{"formula": "Ag2 Ge1 Mg1 O4", "sg": "I-4", "xc": "r2SCAN, from the elastic constants", "longitudinal sound velocity vl (polycrystalline average) [km/s]": 4.58, "polycrystalline transverse sound velocity [km/s]": 1.47, "Debye temperature θD calculated from elastic constants [K]": 200}